First-principles data

r2SCAN meta-GGA gives Ca₂CuGe₃ (Fmmm, No. 69) a permittivity at 633 nm (ε1) of 16 and a permittivity at 633 nm (ε2) of 17.
r2SCAN meta-GGA predicts that PtAu₃ (I4/mmm, No. 139) has a permittivity at 633 nm (ε1) of -6.5 and a permittivity at 633 nm (ε2) of 17.
r2SCAN meta-GGA predicts that Rh₄Zn₂GaSn (P4/mmm, No. 123) has a permittivity at 633 nm (ε1) of 4.1 and a permittivity at 633 nm (ε2) of 19.
r2SCAN meta-GGA predicts that Ni₄RhAl₅ (P4/mmm, No. 123) has a permittivity at 633 nm (ε1) of -1.5 and a permittivity at 633 nm (ε2) of 7.4.
r2SCAN meta-GGA predicts that HfTaSb (I4/mmm, No. 139) has a permittivity at 633 nm (ε1) of 5.5 and a permittivity at 633 nm (ε2) of 19.
r2SCAN+rVV10 predicts that LaYAsSe (R3m, No. 160) has a permittivity at 633 nm (ε1) of 4.7 and a permittivity at 633 nm (ε2) of 1.2.
r2SCAN meta-GGA gives CrSnSeF₂ (P4/mmm, No. 123) a permittivity at 633 nm (ε1) of 8.7 and a permittivity at 633 nm (ε2) of 18.
r2SCAN meta-GGA gives Ca2Pt4Al3Sn (P-4m2) a permittivity at 633 nm (ε1) of -11 and a permittivity at 633 nm (ε2) of 14.
r2SCAN meta-GGA predicts that YRhAu₂ (I4̄m2, No. 119) has a permittivity at 633 nm (ε1) of 5.2 and a permittivity at 633 nm (ε2) of 26.
r2SCAN meta-GGA predicts that Ca₄InBi (P4/mmm, No. 123) has a permittivity at 633 nm (ε1) of 7.3 and a permittivity at 633 nm (ε2) of 9.0.
r2SCAN meta-GGA gives Sr₄Pd₃In (Pmm2, No. 25) a permittivity at 633 nm (ε1) of -3.7 and a permittivity at 633 nm (ε2) of 13.
r2SCAN meta-GGA gives Ta₂RuPt (I4/mmm, No. 139) a permittivity at 633 nm (ε1) of 10 and a permittivity at 633 nm (ε2) of 22.
r2SCAN meta-GGA predicts that Hf3Pt2Al4 (C2/m) has a permittivity at 633 nm (ε1) of 3.3 and a permittivity at 633 nm (ε2) of 19.
r2SCAN meta-GGA predicts that La₅YAg₆ (Cmmm, No. 65) has a permittivity at 633 nm (ε1) of -3.5 and a permittivity at 633 nm (ε2) of 10.
r2SCAN meta-GGA gives LaCuAu4Al2 (R-3m) a permittivity at 633 nm (ε1) of -14 and a permittivity at 633 nm (ε2) of 20.
r2SCAN meta-GGA predicts that ZrFeIr₄Zn₂ (P4/mmm, No. 123) has a permittivity at 633 nm (ε1) of 9.5 and a permittivity at 633 nm (ε2) of 26.